Compound & Symmetry & Case & Functional & Remark & Result \\
\hline
Zn$_{2}$GeSiN$_{4}$ & I$\bar{4}$ & - & DFT (r2SCAN) & signs depend on the cell's orientation & piezo constant e14 0.44 C/m²; piezo constant e15 -0.01 C/m²; piezo constant e31 -0.03 C/m²; piezo constant e36 0.33 C/m² \\
Ca$_{2}$Mg$_{12}$In$_{7}$ & P$\bar{3}$ & - & DFT (r2SCAN) & - & formation enthalpy -0.22 eV per atom \\
V$_{2}$IrB$_{2}$ & Pnnm & - & DFT (r2SCAN) & - & elastic constant C$_{44}$ 226 GPa; elastic constant C$_{55}$ 220 GPa; elastic constant C$_{66}$ 194 GPa \\
UNa$_{3}$F$_{8}$ & I4/mmm & - & r²SCAN+U & - & energy above the convex hull 0.0 meV per atom; calculated density 4.83 g/cm^3 \\
HfSiO4 & I41/amd & O vacancy & r²SCAN with HSE06 band edges & further charges may be stable & ZPL (e⁻ capture at q = +1) 4.18 eV; relaxation energy E$_{rel}$ (electron capture, initial charge +1) 1.41 eV; average vibrational quantum for electron capture by a centre of charge +1 69 meV; S (Huang–Rhys, lower bound) for e⁻ capture at q = +1 20.4; classical energy barrier to non-radiative electron capture by the defect in charge state +1 1.35 eV; PL peak position for radiative electron capture by the +1 charge state 2.77 eV \\
SrAg$_{2}$GeSe$_{2}$S$_{2}$ & C2 & electrons as charge carriers & r²SCAN+SOC & The undoped crystal's own electrons and holes change the coefficient by 10 μV/K or more up to 10¹⁸ per cm³ at 900 K, and the second set's often at heavier doping and lower temperature too. Those values hang on the gap, and on giving electrons and holes the same relaxation time. r2SCAN usually makes a gap too narrow. HSE06 gives these bands a gap of 1.09 eV & maximum PF/τ at room temperature with a Seebeck coefficient of at least 100 μV/K in magnitude 4.4 ×10¹⁰ W/(m K² s); maximum PF/τ at 600 K with a Seebeck coefficient of at least 100 μV/K in magnitude 14 ×10¹⁰ W/(m K² s); maximum PF/τ at 900 K with a Seebeck coefficient of at least 100 μV/K in magnitude 30 ×10¹⁰ W/(m K² s) \\
Pb$_{3}$Ho$_{2}$Sn$_{3}$S$_{12}$ & Pmc2$_{1}$ & - & DFT (r2SCAN) & - & bulk modulus (K) 55.7 GPa \\
Fe2Pt & I4/mmm & - & DFT (r2SCAN) & - & magnetization μ_0M (r2SCAN) 1.87 T \\
Ruddlesden-Popper Ba$_{2}$ZrO$_{4}$ (101) surface & I4/mmm & top layer half a layer of O, then Ba, from the bulk band edges & DFT (r2SCAN) & - & E$_{vac}$ − E$_{VBM}$ 4.32 eV \\
Na$_{5}$TlS$_{4}$ & P2$_{1}$/m & - & DFT (r2SCAN) & - & number of electrons in occupied 6s states per Tl atom 1.2; thallium 6s band centre (filled states only, valence band top at zero) -6.07 eV; number of electrons in occupied 6p states per Tl atom 1.6; number of electrons in occupied 3p states per S atom 5.1; sulfur 3p band centre (filled states only, valence band top at zero) -1.14 eV \\
RbCaSb & P4/nmm & - & DFT (r2SCAN) & - & volume per atom 41.3 Å^3/atom \\
C$_{10}$H$_{5}$Cl$_{4}$NS$_{2}$ & P2$_{1}$ & - & r²SCAN+rVV10 & - & average Bader volume of C 10.0 Å^3; average Bader volume of H 6.3 Å^3; average Bader volume of N 15.2 Å^3; average Bader volume of S 24.5 Å^3; average Bader volume of Cl 29.4 Å^3 \\
CrP$_{4}$O$_{11}$ & P2$_{1}$/c & - & r²SCAN+U & - & total magnetic moment per atom 0.00 μB/atom \\
Fr$_{2}$ZrW$_{3}$O$_{12}$ & C2 & - & DFT (r2SCAN) & - & volume per atom 16.2 Å^3/atom \\
Rb3AuPb4 & Pmmn & - & hybrid DFT (HSE06) & - & computed minimum direct band gap 0.88 eV; computed electronic band gap E$_{g}$ with SOC included 0.72 eV; computed minimum vertical band gap in the presence of SOC 0.83 eV \\
Ti$_{3}$Ta$_{2}$Al$_{2}$ & R$\bar{3}$m & - & DFT (r2SCAN) & - & formation enthalpy -0.23 eV per atom \\